## KGeH₃ (space group P2₁/m, monoclinic)
r2SCAN results
1s-projected electron count per H site in the occupied bands: 1.1
hydrogen 1s band centre (filled states only, valence band top at zero): -4.21 eV

## Tl₃PaSb₃S₈ (space group R-3m, rhombohedral)
r2SCAN+rVV10 results
5s-projected electron count per Sb site in the occupied bands: 1.9
occupied Sb 5s band centre relative to E_F: -9.07 eV
5p-projected electron count per Sb site in the occupied bands: 2.2
3p-projected electron count per S site in the occupied bands: 4.5
occupied S 3p band centre relative to E_F: -3.85 eV

## C₁₂H₁₀N₂O₅ (space group P-1, triclinic)
r2SCAN+rVV10 results
2p-projected electron count per C site in the occupied bands: 2.7
carbon 2p band centre (filled states only, valence band top at zero): -5.09 eV
1s-projected electron count per H site in the occupied bands: 0.6
hydrogen 1s band centre (filled states only, valence band top at zero): -6.29 eV
2p-projected electron count per O site in the occupied bands: 4.6
oxygen 2p band centre (filled states only, valence band top at zero): -3.33 eV

## Ba₂Ga₃Te₆O₁₆F₅ (space group P4/mbm, tetragonal)
r2SCAN results
5s-projected electron count per Te site in the occupied bands: 1.4
tellurium 5s band centre (filled states only, valence band top at zero): -7.86 eV
5p-projected electron count per Te site in the occupied bands: 1.9
tellurium 5p band centre (filled states only, valence band top at zero): -3.84 eV
2p-projected electron count per O site in the occupied bands: 5.0
oxygen 2p band centre (filled states only, valence band top at zero): -2.28 eV

## Cd2Sb2O7 (space group Fd-3m)
r2SCAN results
2p-projected electron count per O site in the occupied bands: 5.1
oxygen 2p band centre (filled states only, valence band top at zero): -2.87 eV

## Co₂TaTe₂ (space group Pnma, orthorhombic)
r2SCAN+rVV10 results
5p-projected electron count per Te site in the occupied bands: 4.2
occupied Te 5p band centre relative to E_F: -3.76 eV

## Mn₃Ni₁₂In (space group P4/mmm, tetragonal)
r2SCAN results
5p-projected electron count per In site in the occupied bands: 2.6
occupied In 5p band centre relative to E_F: -4.13 eV

## CaScPt₂ (space group P4/mmm, tetragonal)
r2SCAN results
3d-projected electron count per Sc site in the occupied bands: 1.8
occupied Sc 3d band centre relative to E_F: -3.14 eV
5d-projected electron count per Pt site in the occupied bands: 9.2
occupied Pt 5d band centre relative to E_F: -3.35 eV

## Li₂CeBiS₄ (space group P2/m, monoclinic)
r2SCAN results
5d-projected electron count per Ce site in the occupied bands: 1.8
4f-projected electron count per Ce site in the occupied bands: 1.2
cerium 4f band centre (filled states only, valence band top at zero): -0.36 eV
6s-projected electron count per Bi site in the occupied bands: 2.0
bismuth 6s band centre (filled states only, valence band top at zero): -11.13 eV
6p-projected electron count per Bi site in the occupied bands: 2.1

## Sr(NH2)2 (space group P21/c)
r2SCAN results
2p-projected electron count per N site in the occupied bands: 4.5
nitrogen 2p band centre (filled states only, valence band top at zero): -2.60 eV
1s-projected electron count per H site in the occupied bands: 0.4
hydrogen 1s band centre (filled states only, valence band top at zero): -5.75 eV

## K₂Cd₂Si₂O₇ (space group P-31m, trigonal)
r2SCAN results
2p-projected electron count per O site in the occupied bands: 5.2
oxygen 2p band centre (filled states only, valence band top at zero): -2.42 eV

## RhPt3Bi4 (space group P2/m)
r2SCAN results
4d-projected electron count per Rh site in the occupied bands: 8.5
occupied Rh 4d band centre relative to E_F: -2.23 eV
5d-projected electron count per Pt site in the occupied bands: 9.1
occupied Pt 5d band centre relative to E_F: -3.38 eV
6s-projected electron count per Bi site in the occupied bands: 1.8
occupied Bi 6s band centre relative to E_F: -11.21 eV